Simulation summary

compound & space group & method & remark & result \\
\hline
NbSbO4 & Pna21 & GGA-PBE & - & volume of the unit cell 342.2 Å³; number of formula units Z 4 \\
tetragonal Pd2ZnSiO5 & P4/nmm & r2SCAN meta-GGA & - & cell volume V (18 atoms) 204.3 Å³ \\
monoclinic MoNbKO6 & Cm & r2SCAN meta-GGA & - & cell volume (Z = 2) 278.6 Å³; volume per atom 15.48 Å³ \\
orthorhombic PdCoSc & Imma & GGA-PBE & - & volume of the unit cell (12 atoms) 187.7 Å³ \\
rhombohedral ZnHg4Se5 & R3m & BLYP & - & volume of the conventional unit cell (hexagonal axes) 939.4 Å³; number of formula units Z 3 \\
In3Ga & Pm-3m & WC & - & unit cell volume (4 atoms) 93.82 Å³ \\
D03 Mn3Si & - & r2SCAN+rVV10 & - & cell volume (16 atoms) 178.4 Å³ \\
rock-salt HfN & Fm-3m & TPSS & - & volume of the conventional unit cell 92.73 Å³; number of formula units Z 4; volume per atom 11.59 Å³ \\
rhombohedral GaZnNiSr & R3m & r2SCAN meta-GGA & - & volume of the unit cell (hexagonal axes) 251.8 Å³; number of formula units Z 3 \\
trigonal ZnHgBe2Te4 & P3m1 & r2SCAN meta-GGA & - & cell volume V 217.0 Å³; number of formula units Z 1 \\
trigonal Ba2Na4O & P-3m1 & r2SCAN+rVV10 & - & unit cell volume 252.1 Å³; number of atoms in the cell 7; volume per atom 36.01 Å³ \\
tetragonal ZnMg2N2 & I4/mmm & r2SCAN meta-GGA & - & cell volume (Z = 2) 118.7 Å³; volume per atom 11.87 Å³ \\
hexagonal IrZrSi & P-62m & GGA-PBEsol & - & unit cell volume (9 atoms) 141.6 Å³ \\
tetragonal NbS & I41md & HSE06 hybrid DFT & - & unit cell volume (8 atoms) 121.9 Å³; volume per atom 15.24 Å³ \\
tetragonal CuRh5Mn2 & I4/mmm & GGA-PBEsol & not the ground state & volume of the conventional unit cell 208.0 Å³; number of atoms in the cell 16 \\
tetragonal AgLaCa & I4mm & rMS-RPBEl & - & unit cell volume 194.7 Å³; number of atoms in the cell 6 \\
U3Ni3Sb4 & I-43d & r2SCAN meta-GGA & - & unit cell volume (Z = 4) 839.6 Å³ \\
orthorhombic SnRhSc & Pnma & r2SCAN+SOC & - & conventional cell volume (12 atoms) 232.6 Å³ \\
tetragonal Sc4Ge2C & I4/mmm & r2SCAN meta-GGA & - & cell volume V 265.7 Å³; number of formula units Z 2; volume per atom 18.98 Å³ \\
trigonal FeMnLiF6 & P312 & r2SCAN+U & - & cell volume V (Z = 1) 101.4 Å³ \\
orthorhombic Rh2Fe6N & Cmmm & r2SCAN meta-GGA & - & volume of the unit cell (18 atoms) 220.1 Å³ \\
orthorhombic WTl2O6 & Pbcn & HSE06 hybrid DFT & - & unit cell volume (36 atoms) 467.6 Å³; volume per atom 12.99 Å³ \\
tetragonal AuLiPd6Pt4 & I4/mmm & r2SCAN meta-GGA & - & unit cell volume 360.4 Å³; number of atoms in the cell 24; volume per atom 15.02 Å³ \\
CdZn5OTe5 & P3m1 & SevenNet-l3i5 (machine-learned potential) & - & unit-cell volume (Z = 1) 333.0 Å³ \\
hexagonal MgCsCl3 & - & GGA-PBE & - & cell volume V 302.1 Å³; number of atoms in the cell 10; volume per atom 30.21 Å³ \\
cubic HfCs2Cl6 & Fm-3m & r2SCAN+rVV10 & - & cell volume V (36 atoms) 1090 Å³ \\
Co2IrAg & Pmm2 & GGA-PBEsol & - & unit cell volume 52.77 Å³; number of atoms in the cell 4 \\
tetragonal Pd5V4 & I4/mmm & MEAM (force field) & - & unit cell volume 259.9 Å³; number of formula units Z 2; volume per atom 14.44 Å³ \\
tetragonal Cd4ZrMg3 & P4/mmm & r2SCAN meta-GGA & - & unit cell volume 166.8 Å³; number of atoms in the cell 8 \\
cubic InCuY2 & Fm-3m & r2SCAN meta-GGA & - & volume of the conventional unit cell (Z = 4) 385.8 Å³ \\
trigonal GaInS2 & P3m1 & DFT-LDA & - & unit cell volume 181.2 Å³; number of formula units Z 2 \\
orthorhombic Ni2Ca5Sb6 & Pbam & GGA-PBE & - & cell volume V (Z = 2) 733.2 Å³ \\